DFT results

compound  theory  remark  result
BL AlO(OH)  r²SCAN+rVV10  this method failed a lab check: normal stiffness  normal traction–separation stiffness 243 GPa/nm
BL NbOsTe$_4$  r²SCAN+rVV10  -  normal traction–separation stiffness 57.7 GPa/nm; tangential stiffness 25.0 GPa/nm; spacing between the closest atomic planes of the two layers 2.563 angstrom
BL WAg$_2$S$_4$  r²SCAN+rVV10  -  normal traction–separation stiffness 44.4 GPa/nm; tangential stiffness 13.0 GPa/nm; spacing between the closest atomic planes of the two layers 2.541 angstrom
bilayer SbS2  r²SCAN+rVV10  -  normal traction–separation stiffness 53.5 GPa/nm; tangential stiffness 12.3 GPa/nm; spacing between the closest atomic planes of the two layers 2.121 angstrom